DFT results

Nd5Bi3 (P63/mcm) by r2SCAN+rVV10 (remark: metallic, and in good metals electrons carry most of the heat) -> bulk over shear modulus 1.88, longitudinal sound speed 3.43 km/s, transverse sound speed 1.92 km/s, mean sound speed 2.13 km/s, Debye temperature 201 K, minimum lattice thermal conductivity 0.40 W/(m K)